Calculated properties

| Crystal | Symmetry | Functional | 5p orbital population per In atom (occupied states) | Centroid of the occupied In 5p PDOS (EF = 0) [eV] |
|---|---|---|---|---|
| ScAg4In | P6/mmm | DFT (r2SCAN) | 2.8 | -2.64 |